We ran PBEsol on CdSSe₂TeZn₃ (P1) and found that its mean bond length at the Cd site for 4-fold coordination is 2.634 Å.
We ran r²SCAN on Cd₂Pd₃Y₃Zn (Amm2) and found that its mean bond length at the Cd site for 4-fold coordination is 2.834 Å.